Simulation summary

At the r2SCAN level, kurgantaite (SrCaB₅O₉Cl·H₂O) (remark: signs depend on the cell's orientation) shows a piezo constant e11 of 0.31 C/m2, a piezo constant e12 of 0.04 C/m2, a piezo constant e13 of 0.24 C/m2, a piezo constant e14 of -0.16 C/m2, a piezo constant e15 of -0.06 C/m2 and a piezo constant e16 of -0.14 C/m2. At the r²SCAN+rVV10 and r²SCAN level, triclinic AlGaSe₃TeZn (P1) (remark: signs depend on the cell's orientation) shows a piezo constant e21 of -0.01 C/m2, a piezo constant e22 of -0.02 C/m2, a piezo constant e23 of 0.01 C/m2, a piezo constant e24 of 0.00 C/m2, a piezo constant e25 of 0.07 C/m2 and a piezo constant e26 of -0.01 C/m2. At the r²SCAN and HSE06 level, tetragonal Ag₂GeMnS₄ (I-4) (remark: signs depend on the cell's orientation) shows a piezo constant e14 of 0.35 C/m2, a piezo constant e15 of -0.04 C/m2, a piezo constant e31 of -0.03 C/m2 and a piezo constant e36 of 0.13 C/m2. At the r2SCAN level, orthorhombic pentacalcium trialuminate (Ca₅Al₆O₁₄) (Cmc2₁) (remark: signs depend on the cell's orientation) shows a piezo constant e15 of -0.17 C/m2, a piezo constant e24 of -0.04 C/m2, a piezo constant e31 of 0.06 C/m2, a piezo constant e32 of -0.11 C/m2 and a piezo constant e33 of -0.04 C/m2. At the r2SCAN level, orthorhombic Cu₂MgS₄Si (Pmn2₁) (remark: signs depend on the cell's orientation) shows a piezo constant e15 of -0.10 C/m2, a piezo constant e24 of -0.12 C/m2, a piezo constant e31 of -0.19 C/m2, a piezo constant e32 of -0.16 C/m2 and a piezo constant e33 of 0.37 C/m2. According to r2SCAN, monoclinic Al₂InN₃ (Cc) (remark: signs depend on the cell's orientation) has a piezo constant e31 of 0.29 C/m2, a piezo constant e32 of 0.31 C/m2, a piezo constant e33 of -0.68 C/m2 and a piezo constant e35 of -0.03 C/m2. At the r²SCAN+rVV10 and r²SCAN level, BaIn2Te4 (I422) (remark: signs depend on the cell's orientation) shows a piezo constant e14 of 0.12 C/m2. According to r2SCAN, triclinic BiCuMo₂O₈ (P1) (remark: signs depend on the cell's orientation) has a piezo constant e31 of -0.16 C/m2, a piezo constant e32 of 0.08 C/m2, a piezo constant e33 of -0.88 C/m2, a piezo constant e34 of -0.02 C/m2, a piezo constant e35 of -0.38 C/m2 and a piezo constant e36 of -0.27 C/m2. According to r2SCAN, rhombohedral BiMg₂O₆Rh (R3) (remark: signs depend on the cell's orientation) has a piezo constant e11 of 0.18 C/m2, a piezo constant e14 of 0.12 C/m2, a piezo constant e15 of 0.10 C/m2, a piezo constant e22 of -0.01 C/m2, a piezo constant e31 of 0.44 C/m2 and a piezo constant e33 of 0.39 C/m2. According to r2SCAN, orthorhombic Lu₃O₇Ta (C222₁) (remark: signs depend on the cell's orientation) has a piezo constant e14 of -0.09 C/m2, a piezo constant e25 of 0.01 C/m2 and a piezo constant e36 of -0.37 C/m2. According to r²SCAN+rVV10 and r²SCAN, MoO3 (Pc) (remark: signs depend on the cell's orientation) has a piezo constant e31 of -2.58 C/m2, a piezo constant e32 of 1.78 C/m2, a piezo constant e33 of 2.03 C/m2 and a piezo constant e35 of -0.05 C/m2. According to r2SCAN, monoclinic MgO₃Zn₂ (Cc) (remark: signs depend on the cell's orientation) has a piezo constant e11 of 0.66 C/m2, a piezo constant e12 of -0.65 C/m2, a piezo constant e13 of 0.01 C/m2, a piezo constant e15 of 0.46 C/m2, a piezo constant e24 of 0.47 C/m2 and a piezo constant e26 of -0.66 C/m2. According to r2SCAN, monoclinic BeS₂Zn (Cm) (remark: signs depend on the cell's orientation) has a piezo constant e31 of -0.01 C/m2, a piezo constant e32 of 0.00 C/m2, a piezo constant e33 of 0.00 C/m2 and a piezo constant e35 of -0.01 C/m2. At the r2SCAN level, orthorhombic Al₄Ca₃O₁₀Zn (Pca2₁) (remark: signs depend on the cell's orientation) shows a piezo constant e15 of -0.09 C/m2, a piezo constant e24 of -0.06 C/m2, a piezo constant e31 of -0.14 C/m2, a piezo constant e32 of -0.07 C/m2 and a piezo constant e33 of -0.02 C/m2. At the r2SCAN level, α-lead orthovanadate (remark: signs depend on the cell's orientation) shows a piezo constant e34 of -0.60 C/m2 and a piezo constant e36 of 0.51 C/m2. At the r²SCAN+rVV10 and r²SCAN level, monoclinic Au₂BaGeS₂Se₂ (C2) (remark: signs depend on the cell's orientation) shows a piezo constant e14 of -0.22 C/m2, a piezo constant e16 of 0.10 C/m2, a piezo constant e21 of 0.11 C/m2, a piezo constant e22 of -0.01 C/m2, a piezo constant e23 of -0.02 C/m2 and a piezo constant e25 of 0.01 C/m2.